Q: What does r2SCAN meta-GGA give for Na2GeO3 (Cmc21)?
A: The formation energy is -1.99 eV per atom.

Q: What does r2SCAN meta-GGA give for MgAu3 (P63/mmc)?
A: The formation energy is -0.40 eV per atom.

Task: estimate the r2SCAN meta-GGA result for HfIr2Au (P4/mmm).
Answer: formation energy -0.64 eV per atom

Task: estimate the r2SCAN meta-GGA result for MoPd2Si3 (Pmc21).
Answer: formation energy -0.50 eV per atom

Task: estimate the DFT (PBEsol) result for Ti3Cu (Immm).
Answer: formation energy 0.00 eV per atom

Task: estimate the r2SCAN meta-GGA result for Pt11Ge6 (P-4m2).
Answer: formation energy -0.40 eV per atom

Task: estimate the r2SCAN meta-GGA result for Na2AuAs (Cmcm).
Answer: formation energy -0.59 eV per atom

Q: What does r2SCAN meta-GGA give for rutile NbO2?
A: The formation energy is -2.74 eV per atom.
Experimentally, it has a formation enthalpy of -797 kJ/mol (rutile type).